DFT results

With vdW-DF3-opt1, we obtain for MgMo5Te8 (space group F-43m) a longitudinal speed of sound in a polycrystal of 4.052 km/s, a transverse speed of sound in a polycrystal of 1.643 km/s and an elastic Debye temperature of 185.6 K.
Calculations on RbVCl6 (space group F-43m) with MACE-MPA-0 (machine-learned potential) yield a longitudinal speed of sound in a polycrystal of 1.899 km/s, a transverse speed of sound in a polycrystal of 0.972 km/s and an elastic Debye temperature of 101.8 K.
With GGA-PBEsol, we obtain for antiperovskite Ca3NBi a longitudinal speed of sound in a polycrystal of 5.038 km/s, a transverse speed of sound in a polycrystal of 3.190 km/s and an elastic Debye temperature of 368.4 K.
With PET-OMat-S (machine-learned potential), we obtain for HfMnIrRh (space group F-43m) a longitudinal speed of sound in a polycrystal of 4.278 km/s, a transverse speed of sound in a polycrystal of 2.011 km/s and an elastic Debye temperature of 268.2 K.
Calculations on Ti2TaW5 (space group C2/m) with r²SCAN yield a longitudinal speed of sound in a polycrystal of 4.700 km/s, a transverse speed of sound in a polycrystal of 2.195 km/s and an elastic Debye temperature of 291.2 K.
With GGA-PBEsol, we obtain for MnSn (space group C2/m) a longitudinal speed of sound in a polycrystal of 4.838 km/s, a transverse speed of sound in a polycrystal of 2.817 km/s and an elastic Debye temperature of 358.9 K.
With PET-MAD-S 1.6 (machine-learned potential), we obtain for In3AlGa2Sb6 (space group P31m) a longitudinal speed of sound in a polycrystal of 3.787 km/s, a transverse speed of sound in a polycrystal of 2.111 km/s and an elastic Debye temperature of 220.4 K.
Calculations on LaEuPd6Au4 (space group Immm) with GGA-PBEsol yield a longitudinal speed of sound in a polycrystal of 4.109 km/s, a transverse speed of sound in a polycrystal of 2.106 km/s and an elastic Debye temperature of 264.0 K.